Computed values

Formula & Space group & Method & Remark & Result \\
\hline
AgInTeSe & I212121 & r2SCAN+rVV10 & - & cell volume (16 atoms) 486.6 Å³ \\
hexagonal SnBa$_3$N & P6$_3$/mmc & DFT-HSE06 & - & conventional cell volume (Z = 2) 348.1 Å³ \\
trigonal Ga$_2$NP & P3m1 & MACE-MPA-0 (machine-learned potential) & - & cell volume (4 atoms) 64.40 Å³ \\
tetragonal Bi$_2$Zr$_2$H & P$\bar{4}$m2 & r2SCAN+rVV10 & - & volume of the unit cell (5 atoms) 106.3 Å³ \\
cubic GaIrCo$_2$ & F$\bar{4}$3m & DFT-r2SCAN & - & conventional cell volume 201.0 Å³; number of atoms in the cell 16; volume per atom 12.56 Å³ \\
Ag2ZnSiO4 & Pc & PET-MAD-S 1.6 (machine-learned potential) & - & conventional cell volume (16 atoms) 207.6 Å³ \\
hexagonal HfCsBr$_3$ & P6$_3$/mmc & DFT-r2SCAN & - & unit cell volume 327.8 Å³; number of atoms in the cell 10; volume per atom 32.78 Å³ \\
tetragonal Ga$_2$Zn$_4$Eu$_5$Ca & I4/mmm & DFT-PBEsol & - & cell volume V 580.5 Å³; number of formula units Z 2 \\
trigonal Ga$_4$BaO$_7$ & P312 & DFT-r2SCAN & - & unit-cell volume 153.2 Å³; number of atoms in the cell 12 \\
K3Ta3O6(BO3)2 & P-62m & DFT-r2SCAN & - & cell volume V 262.0 Å³; number of atoms in the cell 20 \\
orthorhombic FeCuGe$_2$O$_6$ & C222 & PBE+U & - & unit-cell volume 329.8 Å³; number of atoms in the cell 20 \\
A15 vanadium-gallium & - & PET-OMat-S (machine-learned potential) & - & unit cell volume (8 atoms) 109.7 Å³ \\
cubic Pt$_3$BaAs$_3$ & Pm$\bar{3}$n & DFT-r2SCAN & - & unit-cell volume (14 atoms) 326.6 Å³ \\
V3Ga2C & P4132 & DFT-r2SCAN & - & cell volume 288.0 Å³; number of formula units Z 4 \\
Cs2WSe2S2 & Pnma & DFT-r2SCAN & - & cell volume V 1019 Å³; number of formula units Z 4 \\
tetragonal In$_4$Pt$_3$IrSr$_2$ & P$\bar{4}$m2 & r2SCAN+SOC & - & volume of the unit cell 229.0 Å³; number of atoms in the cell 10; volume per atom 22.90 Å³ \\
monoclinic Ba$_2$Mn$_3$Se$_6$O$_{18}$ & P2$_1$/c & r2SCAN+U & - & unit cell volume 885.7 Å³; number of atoms in the cell 58 \\
orthorhombic PbFeGe & Ima2 & DFT-PBEsol & - & unit cell volume 208.5 Å³; number of formula units Z 4 \\
2H-copper scandium oxide & P6$_3$/mmc & DFT-PBE & - & volume of the unit cell 104.8 Å³; number of formula units Z 2 \\
VHg2Ga & P4/mmm & DFT (LDA) & - & unit cell volume 66.11 Å³; number of formula units Z 1 \\
monoclinic KMgCsTe$_2$ & C2/m & PET-OMAD-S (machine-learned potential) & - & unit-cell volume (20 atoms) 855.1 Å³ \\
CoPt2IrTe6 & R3m & r2SCAN+rVV10 & - & cell volume V (hexagonal axes, 30 atoms) 703.8 Å³; volume per atom 23.46 Å³ \\
cubic BiAuZr$_6$ & Pm$\bar{3}$ & DFT-r2SCAN & - & volume of the unit cell (8 atoms) 175.4 Å³ \\
hexagonal Al$_2$CdC & P6$_3$/mmc & DFT-r2SCAN & - & cell volume V 115.3 Å³; number of atoms in the cell 8 \\
Cs6OTe & R-3m & r2SCAN+rVV10 & - & unit-cell volume (hexagonal axes, 48 atoms) 2664 Å³ \\
monoclinic PtTl$_2$I$_6$ & P2$_1$/c & r2SCAN+rVV10 & - & cell volume V 648.0 Å³; number of atoms in the cell 18 \\
tetragonal CuNaSe & P4/nmm & DFT-HSE06 & - & unit cell volume 114.4 Å³; number of formula units Z 2; volume per atom 19.07 Å³ \\
cubic scandium mononitride & - & DFT-r2SCAN & - & conventional cell volume (Z = 4) 91.00 Å³; volume per atom 11.38 Å³ \\
orthorhombic antimony sulfide & Fdd2 & DFT-r2SCAN & doubtful: it relaxed to a cell whose proportions differ from the given one's by over 8% & cell volume V 1129 Å³; number of atoms in the cell 40 \\
trigonal InZn$_2$AgSe$_4$ & P3m1 & HSEsol & - & conventional cell volume (Z = 1) 185.4 Å³ \\
In3GaN2As2 & Cmm2 & DFT-HSE06 & - & unit cell volume 318.7 Å³; number of formula units Z 2 \\
tetragonal tetraiodosilane & I$\bar{4}$2m & rev-vdW-DF2 & - & volume of the unit cell 430.1 Å³; number of atoms in the cell 10; volume per atom 43.01 Å³ \\